First-principles data

According to r²SCAN+U with independent particles and r²SCAN+U's gap, where absorption reaches 1 per μm, Sr2CuO3 in Immm (remark: by direct transitions alone, 0.10 eV above the indirect gap) has a photon energy at which the absorption coefficient reaches 1 μm⁻¹ of 1.83 eV.
At the r²SCAN with independent particles and HSE06's gap, where absorption reaches 1 per μm level, In$_{2}$Se$_{5}$ in C2/m (remark: by direct transitions alone, 0.36 eV above the indirect gap) shows a photon energy at which the absorption coefficient reaches 1 μm⁻¹ of 1.80 eV.